Computed values

At the HSE06+BSE level, MnHfF6 (space group R-3) shows an exciton binding energy (lowest direct state) of 2.210 eV and a RI at 589 nm (incl. excitons) of 1.435. At the HSE06+BSE level, Nb2LiNaO6 (space group R3) shows an exciton binding energy (lowest direct state) of 1.260 eV, an energy of the lowest optically active exciton of 4.580 eV and a RI at 589 nm (incl. excitons) of 2.164. According to HSE06+BSE, NaAg2AlF6 (space group Fm-3m) (at 3 GPa) has an exciton binding energy (lowest direct state) of 2.033 eV and a RI at 589 nm (incl. excitons) of 1.587. At the HSE06+BSE level, Cs2SiH6 (space group Fm-3m) (uniaxial strain ∥ [001]: +2%, transverse dimensions constant) shows an exciton binding energy (lowest direct state) of 0.785 eV and a RI at 589 nm (incl. excitons) of 1.941. According to HSE06+BSE, RbGeBiI6 (space group P312) has an exciton binding energy (lowest direct state) of 0.713 eV and an energy of the lowest optically active exciton of 2.542 eV. At the HSE06+BSE level, a 2D sheet of Ga2TeSe (space group C2/m) (1L nanosheet) shows an exciton binding energy (lowest direct state) of 0.529 eV and an energy of the lowest optically active exciton of 1.943 eV. According to HSE06+BSE, LiH3O2 (space group C2/m) has an exciton binding energy (lowest direct state) of 1.391 eV, an energy of the lowest optically active exciton of 5.674 eV and a RI at 589 nm (incl. excitons) of 1.620. Measurements on it find a refractive index of 1.46 (monoclinic, at 589 nm, least principal value, 298 K). At the HSE06+BSE level, lanthanum niobate (space group P21/c) (remark: doubtful) shows an exciton binding energy (lowest direct state) of 0.560 eV and a RI at 589 nm (incl. excitons) of 2.350. When LaNbO4 (C2/c) is measured, the refractive index is 2.105 (at 589 nm, middle principal value). At the HSE06+BSE level, MgRbSbCl6 (space group P312) shows an exciton binding energy (lowest direct state) of 1.070 eV, an energy of the lowest optically active exciton of 3.358 eV and a RI at 589 nm (incl. excitons) of 2.024. At the G0W0+BSE level, SrCF (space group C2/m) shows an exciton binding energy (lowest direct state) of 1.467 eV, an energy of the lowest optically active exciton of 5.793 eV and a RI at 589 nm (incl. excitons) of 1.677. At the HSE06+BSE level, a sheet of SnFBr (space group P21/m) (1 layer) shows an exciton binding energy (lowest direct state) of 1.454 eV and an energy of the lowest optically active exciton of 2.465 eV. At the HSE06+BSE level, NbAgK2O4 (space group I-4) shows an exciton binding energy (lowest direct state) of 1.240 eV, an energy of the lowest optically active exciton of 3.102 eV and a RI at 589 nm (incl. excitons) of 1.864. At the HSE06+BSE level, magnesium selenate (space group I-4) (ε_biax = +0.75% in the (001) plane) shows an exciton binding energy (lowest direct state) of 2.970 eV, an energy of the lowest optically active exciton of 4.704 eV and a RI at 589 nm (incl. excitons) of 1.566. At the HSE06+BSE level, zirconium molybdate (space group P-3m1) (under 1.5 GPa) shows an exciton binding energy (lowest direct state) of 1.063 eV, an energy of the lowest optically active exciton of 3.630 eV and a RI at 589 nm (incl. excitons) of 2.281. At the HSE06+BSE level, beryllia (space group F-43m) shows an exciton binding energy (lowest direct state) of 0.630 eV, an energy of the lowest optically active exciton of 8.846 eV and a RI at 589 nm (incl. excitons) of 1.821. Measurements on BeO (phase not stated) find a refractive index of 1.73 (single crystal, median index). Measurements on BeO (wurtzite, P63mc) find an exciton binding energy of 175 meV. At the G0W0+BSE level, cadmium metaborate (space group I4/m) (-3.6% [001] uniaxial strain) shows an exciton binding energy (lowest direct state) of 0.718 eV and a RI at 589 nm (incl. excitons) of 1.793.